First-principles data

compound, symmetry, method, unit-cell volume [Å³], number of atoms in the cell
ordered Mg0.4Zn0.6Se0.8Te0.2, Cm, DFT (PBEsol), 500.9, 20